r2SCAN run on W2Mn3B5 in Cmcm, orthorhombic finished: conventional cell volume = 376.4 Å³, number of formula units Z = 4
PBEsol run on YNpSb2 in P4/mmm, tetragonal finished: conventional cell volume (Z = 1) = 114.1 Å³
HSE06 run on Ca4Ta2O9 in P-3c1, trigonal finished: conventional cell volume = 404.7 Å³, number of atoms in the cell = 30
AM05 run on Hf2Ti3Mn in R-3m finished: conventional cell volume (hexagonal axes, 18 atoms) = 302.1 Å³
rigid-ion Morse (force field) run on SnGeSi2O8 in C2 finished: conventional cell volume = 468.6 Å³, number of formula units Z = 2, volume per atom = 19.53 Å³
MACE-MPA-0 (machine-learned potential) run on TiGe in Cmcm finished: conventional cell volume = 128.3 Å³, number of formula units Z = 4
PBEsol run on CaTlInBrCl3 in Cm, monoclinic finished: conventional cell volume = 432.4 Å³, number of formula units Z = 2
BEEF-vdW run on PdAl in Pnma finished: conventional cell volume (8 atoms) = 126.6 Å³
PET-OMat-S (machine-learned potential) run on ZrSnO4 in I-4m2, tetragonal finished: conventional cell volume = 174.1 Å³, number of atoms in the cell = 12
PBE run on SrC2 in Pa-3 finished: conventional cell volume (12 atoms) = 236.9 Å³, volume per atom = 19.74 Å³
SevenNet-0 (machine-learned potential) run on K2VI5Br in I4mm (remark: doubtful: it relaxed to a cell whose proportions differ from the given one's by over 8%) finished: conventional cell volume = 726.2 Å³, number of atoms in the cell = 18, volume per atom = 40.34 Å³
r2SCAN+rVV10 run on AlSiCN in P3m1, trigonal finished: conventional cell volume = 41.40 Å³, number of atoms in the cell = 4
SevenNet-l3i5 (machine-learned potential) run on Na6S2O8FCl in Fm-3m, cubic finished: conventional cell volume = 1062 Å³, number of formula units Z = 4
PBEsol run on Li4Zn4As3P in P-43m finished: conventional cell volume = 198.1 Å³, number of atoms in the cell = 12
HSE06+D3 run on Bi2S2IBr in P2/c, monoclinic finished: conventional cell volume = 376.0 Å³, number of atoms in the cell = 12, volume per atom = 31.33 Å³
PBEsol+D3(BJ)+SOC run on NaYSSe in R3m finished: conventional cell volume (hexagonal axes, 12 atoms) = 267.9 Å³
EAM (force field) run on Fe5Co4Ni in Cmmm, orthorhombic finished: conventional cell volume (20 atoms) = 228.0 Å³
PBEsol run on Ba3LiMg4 in P4/mmm, tetragonal finished: conventional cell volume (8 atoms) = 276.5 Å³, volume per atom = 34.56 Å³
r2SCAN+rVV10 run on HfTiFe4 in F-43m (remark: doubtful) finished: conventional cell volume = 329.8 Å³, number of formula units Z = 4
HSE06 run on Ba3PtO4 in I4/mmm, tetragonal finished: conventional cell volume = 289.9 Å³, number of formula units Z = 2, volume per atom = 18.12 Å³
PET-MAD-S 1.6 (machine-learned potential) run on Pd7Ni2Sn2Sb in P-3m1 finished: conventional cell volume = 185.9 Å³, number of formula units Z = 1
HSE06+D3 run on HfSnS4 in P2/m, monoclinic finished: conventional cell volume = 130.1 Å³, number of formula units Z = 1
PET-OMAD-S (machine-learned potential) run on Sc3Ta3Al2N2 in Amm2, orthorhombic finished: conventional cell volume = 307.4 Å³, number of atoms in the cell = 20
MACE-MPA-0 (machine-learned potential) run on HZO in Pmn21, orthorhombic finished: conventional cell volume = 124.3 Å³, number of atoms in the cell = 12
PBEsol run on Mn2NiPt9 in P-3m1, trigonal finished: conventional cell volume = 172.2 Å³, number of atoms in the cell = 12
r2SCAN+U run on barium magnesium tungstate in P-3m1, trigonal finished: conventional cell volume = 150.0 Å³, number of formula units Z = 1
r2SCAN50 run on indium monotelluride in Immm, orthorhombic finished: conventional cell volume = 234.8 Å³, number of atoms in the cell = 8, volume per atom = 29.35 Å³
PBEsol run on Ba5Mg4In4 in C2/m, monoclinic (remark: doubtful: it relaxed to a cell whose proportions differ from the given one's by over 8%) finished: conventional cell volume (26 atoms) = 876.8 Å³
r2SCAN run on Y8C2BiSb3 in Amm2, orthorhombic finished: conventional cell volume (Z = 2) = 726.9 Å³
r2SCAN run on Lu4ScAl5 in P4/mmm finished: conventional cell volume = 209.5 Å³, number of formula units Z = 1
SevenNet-l3i5 (machine-learned potential) run on PbZrO3 in I4/m finished: conventional cell volume (40 atoms) = 734.8 Å³, volume per atom = 18.37 Å³
r2SCAN run on Bi5Ir2O12 in C2/m, monoclinic finished: conventional cell volume (Z = 2) = 549.9 Å³